Calculated properties

trigonal CuGaTe<sub>2</sub> (copper gallium telluride) [P3m1] | r2SCAN+rVV10 | mean atomic volume: 27.1 A^3/atom